DFT (r2SCAN) gives Ag8InZn2 (#12) a unit cell volume (22 atoms) of 376.0 Å³.

DFT (LDA) predicts that Ca2C (Fm-3m) has a unit cell volume (Z = 4) of 232.4 Å³.

DFT (LDA) predicts that AlAsGa2P2 (#44) has a unit cell volume (Z = 2) of 249.0 Å³.

r2SCAN+rVV10 gives CI2Lu2 (#166) a unit cell volume (hexagonal axes, Z = 3) of 378.0 Å³.

DFT (r2SCAN) predicts that H6LuOs (#166) has a unit cell volume (hexagonal axes) of 194.9 Å³ and a number of atoms in the cell of 24.

DFT (r2SCAN) predicts that B4Cr2NbTa (#8) has a unit cell volume (32 atoms) of 315.4 Å³.

r2SCAN+rVV10 gives K3PrTe6Y2 (#12) a unit cell volume of 859.0 Å³ and a number of formula units Z of 2.

DFT (r2SCAN) gives dirubidium pentafluoroaluminate (Rb2AlF5) (#123) a unit cell volume of 144.2 Å³ and a number of formula units Z of 1.